DyIS (Pmmn), electrons / HSE06 / Seebeck coefficient α for a doping density of 1e+18/cm³ at 300 K -612 μV K⁻¹ / Seebeck coefficient α for a doping density of 1e+19/cm³ at 300 K -418 μV K⁻¹ / Seebeck coefficient α for a doping density of 1e+20/cm³ at 300 K -250 μV K⁻¹ / Seebeck coefficient α for a doping density of 1e+21/cm³ at 300 K -112 μV K⁻¹
PPr (Fm3̄m), holes / HSE06 / Seebeck coefficient α for a doping density of 1e+18/cm³ at 300 K -3 μV K⁻¹ / Seebeck coefficient α for a doping density of 1e+19/cm³ at 300 K -2 μV K⁻¹ / Seebeck coefficient α for a doping density of 1e+20/cm³ at 300 K 1 μV K⁻¹ / Seebeck coefficient α for a doping density of 1e+21/cm³ at 300 K 20 μV K⁻¹
C12H22CaO14 (C2), holes / r²SCAN + spin-orbit coupling (remark: The holes are so heavy that they may hop rather than move in bands, which the calculation assumes) / Seebeck coefficient α for a doping density of 1e+18/cm³ at 300 K 695 μV K⁻¹ / Seebeck coefficient α for a doping density of 1e+19/cm³ at 300 K 497 μV K⁻¹ / Seebeck coefficient α for a doping density of 1e+20/cm³ at 300 K 297 μV K⁻¹ / Seebeck coefficient α for a doping density of 1e+21/cm³ at 300 K 94 μV K⁻¹
cubic Y2O3 (Ia-3), electrons / r²SCAN + spin-orbit coupling / Seebeck coefficient α for a doping density of 1e+18/cm³ at 300 K -418 μV K⁻¹ / Seebeck coefficient α for a doping density of 1e+19/cm³ at 300 K -226 μV K⁻¹ / Seebeck coefficient α for a doping density of 1e+20/cm³ at 300 K -76 μV K⁻¹ / Seebeck coefficient α for a doping density of 1e+21/cm³ at 300 K -14 μV K⁻¹
As₄Hf₂Ni₂Pd₂Ti (Pm), holes / r²SCAN + spin-orbit coupling (remark: The undoped crystal's own electrons and holes change the coefficient by 10 μV/K or more up to 10²⁰ per cm³ at 300 K, up to 10²¹ at 600 K and up to 10²¹ at 900 K, and the second set's often at heavier doping and lower temperature too. Those values, of which some even have their sign reversed, hang on the overlap, and on giving electrons and holes the same relaxation time. r2SCAN can close a real gap. HSE06 gives these bands no gap) / Seebeck coefficient α for a doping density of 1e+18/cm³ at 300 K 0 μV K⁻¹ / Seebeck coefficient α for a doping density of 1e+19/cm³ at 300 K 1 μV K⁻¹ / Seebeck coefficient α for a doping density of 1e+20/cm³ at 300 K 12 μV K⁻¹ / Seebeck coefficient α for a doping density of 1e+21/cm³ at 300 K 44 μV K⁻¹
H₉InN₂O₈P₂ (Fdd2), electrons / HSE06 + spin-orbit coupling / Seebeck coefficient α for a doping density of 1e+18/cm³ at 300 K -394 μV K⁻¹ / Seebeck coefficient α for a doping density of 1e+19/cm³ at 300 K -204 μV K⁻¹ / Seebeck coefficient α for a doping density of 1e+20/cm³ at 300 K -63 μV K⁻¹
AuBiSSe (R3m), electrons / HSE06 + spin-orbit coupling / Seebeck coefficient α for a doping density of 1e+18/cm³ at 300 K -352 μV K⁻¹ / Seebeck coefficient α for a doping density of 1e+19/cm³ at 300 K -169 μV K⁻¹ / Seebeck coefficient α for a doping density of 1e+20/cm³ at 300 K -55 μV K⁻¹
BaLaMgO₆Ta (F4̄3m), electrons / r²SCAN + spin-orbit coupling (remark: The electrons are so heavy that they may hop rather than move in bands, which the calculation assumes) / Seebeck coefficient α for a doping density of 1e+18/cm³ at 300 K -827 μV K⁻¹ / Seebeck coefficient α for a doping density of 1e+19/cm³ at 300 K -628 μV K⁻¹ / Seebeck coefficient α for a doping density of 1e+20/cm³ at 300 K -430 μV K⁻¹ / Seebeck coefficient α for a doping density of 1e+21/cm³ at 300 K -235 μV K⁻¹
ScAuGe (P63mc), holes / r²SCAN + spin-orbit coupling (remark: The undoped crystal's own electrons and holes change the coefficient by 10 μV/K or more up to 10²⁰ per cm³ at 300 K, up to 10²⁰ at 600 K and up to 10²⁰ at 900 K, and the second set's often at heavier doping and lower temperature too. Those values, of which some even have their sign reversed, hang on the overlap, and on giving electrons and holes the same relaxation time. r2SCAN can close a real gap. HSE06 gives these bands no gap) / Seebeck coefficient α for a doping density of 1e+18/cm³ at 300 K -6 μV K⁻¹ / Seebeck coefficient α for a doping density of 1e+19/cm³ at 300 K -5 μV K⁻¹ / Seebeck coefficient α for a doping density of 1e+20/cm³ at 300 K 4 μV K⁻¹ / Seebeck coefficient α for a doping density of 1e+21/cm³ at 300 K 13 μV K⁻¹
tetragonal CoH₅Mg₂, holes / HSE06 + spin-orbit coupling / Seebeck coefficient α for a doping density of 1e+18/cm³ at 300 K 584 μV K⁻¹ / Seebeck coefficient α for a doping density of 1e+19/cm³ at 300 K 386 μV K⁻¹ / Seebeck coefficient α for a doping density of 1e+20/cm³ at 300 K 195 μV K⁻¹ / Seebeck coefficient α for a doping density of 1e+21/cm³ at 300 K 56 μV K⁻¹
BiGaO₃ (P4mm), holes / HSE06 + spin-orbit coupling / Seebeck coefficient α for a doping density of 1e+18/cm³ at 300 K 550 μV K⁻¹ / Seebeck coefficient α for a doping density of 1e+19/cm³ at 300 K 353 μV K⁻¹ / Seebeck coefficient α for a doping density of 1e+20/cm³ at 300 K 167 μV K⁻¹ / Seebeck coefficient α for a doping density of 1e+21/cm³ at 300 K 55 μV K⁻¹
AgCdGaTe3 (Cm), holes / r²SCAN + spin-orbit coupling (remark: The undoped crystal's own electrons and holes change the coefficient by 10 μV/K or more up to 10¹⁹ per cm³ at 600 K and up to 10¹⁹ at 900 K, and the second set's often at heavier doping and lower temperature too. Those values, of which some even have their sign reversed, hang on the gap, and on giving electrons and holes the same relaxation time. r2SCAN usually makes a gap too narrow. HSE06 gives these bands a gap of 0.61 eV) / Seebeck coefficient α for a doping density of 1e+18/cm³ at 300 K 395 μV K⁻¹ / Seebeck coefficient α for a doping density of 1e+19/cm³ at 300 K 224 μV K⁻¹ / Seebeck coefficient α for a doping density of 1e+20/cm³ at 300 K 107 μV K⁻¹ / Seebeck coefficient α for a doping density of 1e+21/cm³ at 300 K 24 μV K⁻¹
Cl₂NbSe₂ (P1̄), electrons / r²SCAN + spin-orbit coupling (remark: The undoped crystal's own electrons and holes change the coefficient by 10 μV/K or more up to 10¹⁸ per cm³ at 900 K, and the second set's often at heavier doping and lower temperature too. Those values hang on the gap, and on giving electrons and holes the same relaxation time. r2SCAN usually makes a gap too narrow. HSE06 gives these bands a gap of 1.87 eV) / Seebeck coefficient α for a doping density of 1e+18/cm³ at 300 K -664 μV K⁻¹ / Seebeck coefficient α for a doping density of 1e+19/cm³ at 300 K -466 μV K⁻¹ / Seebeck coefficient α for a doping density of 1e+20/cm³ at 300 K -270 μV K⁻¹ / Seebeck coefficient α for a doping density of 1e+21/cm³ at 300 K -90 μV K⁻¹
SSeSi (P2₁/c), holes / r²SCAN + spin-orbit coupling / Seebeck coefficient α for a doping density of 1e+18/cm³ at 300 K 752 μV K⁻¹ / Seebeck coefficient α for a doping density of 1e+19/cm³ at 300 K 554 μV K⁻¹ / Seebeck coefficient α for a doping density of 1e+20/cm³ at 300 K 356 μV K⁻¹ / Seebeck coefficient α for a doping density of 1e+21/cm³ at 300 K 162 μV K⁻¹
CsF₇Sb₂ (C2/c), holes / r²SCAN + spin-orbit coupling / Seebeck coefficient α for a doping density of 1e+18/cm³ at 300 K 628 μV K⁻¹ / Seebeck coefficient α for a doping density of 1e+19/cm³ at 300 K 430 μV K⁻¹ / Seebeck coefficient α for a doping density of 1e+20/cm³ at 300 K 236 μV K⁻¹ / Seebeck coefficient α for a doping density of 1e+21/cm³ at 300 K 67 μV K⁻¹
O₂Se₂SnSr₂ (C2/m), holes / r²SCAN + spin-orbit coupling / Seebeck coefficient α for a doping density of 1e+18/cm³ at 300 K 624 μV K⁻¹ / Seebeck coefficient α for a doping density of 1e+19/cm³ at 300 K 425 μV K⁻¹ / Seebeck coefficient α for a doping density of 1e+20/cm³ at 300 K 230 μV K⁻¹ / Seebeck coefficient α for a doping density of 1e+21/cm³ at 300 K 74 μV K⁻¹